| crystal | space group | method | result |
|---|---|---|---|
| In₅GaAs₆ | P-4m2 | DFT (PBEsol) | cell volume V (Z = 1) 327.0 Å³; volume per atom 27.25 Å³ |
| V₅Ni₄P₄ | I4/m | r2SCAN meta-GGA | cell volume V 302.4 Å³; number of atoms in the cell 26 |
| Ag₄TeO₅ | C2/c | r2SCAN+rVV10 | cell volume V (Z = 8) 1070 Å³ |
| NiAu₂In₆ | P-3m1 | r2SCAN meta-GGA | cell volume V 199.2 Å³; number of atoms in the cell 9 |
| CuGa₃P₂S₂ | P-4m2 | DFT (PBEsol) | cell volume V (Z = 1) 153.6 Å³ |
| Ba₄GeAs | P4/mmm | PET-MAD-S 1.6 (machine-learned potential) | cell volume V 251.2 Å³; number of formula units Z 1 |
| CaBiHg₂F₇ | P1 | r2SCAN meta-GGA | cell volume V 192.4 Å³; number of formula units Z 1 |
| Ta3W | Immm | r2SCAN meta-GGA | cell volume V (Z = 2) 139.5 Å³ |
| hexagonal niobium diboride | - | r2SCAN meta-GGA | cell volume V 27.70 Å³; number of atoms in the cell 3 |
| NbRh₃ | I4/mmm | DFT (PBE) | cell volume V 118.7 Å³; number of atoms in the cell 8 |
| HgHfF6 | R-3 | r2SCAN0 | cell volume V (hexagonal axes, Z = 3) 441.1 Å³; volume per atom 18.38 Å³ |
| Ir₂NiSi₆ | P-3m1 | DFT (PBE) | cell volume V 134.7 Å³; number of atoms in the cell 9 |
| CaZn4Cu | Cmmm | MACE-MPA-0 (machine-learned potential) | cell volume V (12 atoms) 207.2 Å³ |
| HfZr3S8 | P-4m2 | PW91 | cell volume V (12 atoms) 248.3 Å³; volume per atom 20.69 Å³ |
| K₄Pd₂PoSe₂S | Pmm2 | vdW-DF-cx | cell volume V (Z = 1) 276.4 Å³ |
| FePt₃ | R-3m | DFT (PBEsol) | cell volume V (hexagonal axes) 171.7 Å³; number of formula units Z 3 |